crystal & symmetry & system & theory & remark & volume [Å³/atom] \\
\hline
Mn2CrGa & Fm-3m & - & DFT-r2SCAN & - & 14.5 \\
Mo2TcSe3I & No. 2 & - & r²SCAN+rVV10 & - & 22.1 \\
Pb4SnS2Se3 & No. 166 & +1% (0001) biaxial strain & CHGNet 0.3.0 (machine-learned potential) & - & 28.5 \\
ScGe2SbSe5 & No. 156 & - & r²SCAN+rVV10 & - & 25.0 \\
La4Ni2Au5 & No. 10 & - & DFT-r2SCAN & - & 23.6 \\
RbK(O2)2 & C2/m & - & DFT-r2SCAN & - & 18.2 \\
Al4GeAs2Se & No. 121 & - & DFT-PBEsol & doubtful: two programs disagree under PBEsol & 23.2 \\
NbSeF2 & P-1 & - & r²SCAN+rVV10 & - & 19.2 \\